Computed values

Q: What does PET-OMat-S (machine-learned potential) give for GaTa6Si in No. 200?
A: The cell volume (Z = 1) is 137.7 Å³.